First-principles data

crystal	symmetry	system	functional	lowest q = 0 optical phonon frequency ν_opt (minus sign if imaginary) [cm-1]
orthorhombic Sr2Bi2O7	No. 74	ε_[001] = -2.4%, uniaxial	DFT (PBEsol)	32.51
trigonal W4Se5Te3	No. 156	-	rVV10	13.82